DFT results

| compound | space group | functional | remark | result |
|---|---|---|---|---|
| trigonal W₂Mo₂SSe₇ | P3m1, No. 156 | rVV10 | - | cell volume 251.8 Å³; number of atoms in the cell 12 |
| CuS2 | Pnnm | PET-OMAD-S (machine-learned potential) | - | cell volume 94.61 Å³; number of atoms in the cell 6 |
| BaSn2 | P-3m1 | rev-vdW-DF2 | - | cell volume 106.0 Å³; number of formula units Z 1 |
| tetragonal Ba₇AlBi₂O₂ | I4/mmm, No. 139 | r²SCAN | - | cell volume 853.1 Å³; number of formula units Z 2 |
| tetragonal ZrLiSiAs | P4/nmm, No. 129 | SevenNet-l3i5 (machine-learned potential) | - | cell volume (Z = 2) 136.6 Å³; volume per atom 17.08 Å³ |
| Zr4NiCo | I422 | EAM (force field) | - | cell volume 215.7 Å³; number of formula units Z 2 |
| triclinic Fe₅Ni₄Ir₂Ga | P1, No. 1 | r²SCAN | doubtful | cell volume 146.3 Å³; number of atoms in the cell 12 |
| rhombohedral In₄P₂AsSb | R3m, No. 160 | r²SCAN | - | cell volume (hexagonal axes) 688.3 Å³; number of atoms in the cell 24 |
| tetragonal TiO₂ | P4₂/nmc, No. 137 | LDA | - | cell volume 56.14 Å³; number of formula units Z 2; volume per atom 9.356 Å³ |
| ScTe | P63/mmc | LDA | - | cell volume (Z = 4) 190.0 Å³ |
| hexagonal Sc₃Sn₄Si | P6̄, No. 174 | r²SCAN | - | cell volume (Z = 1) 183.0 Å³ |
| rhombohedral Tm₃CrO₆ | R3̄, No. 148 | r2SCAN+U | - | cell volume (hexagonal axes) 768.6 Å³; number of atoms in the cell 60 |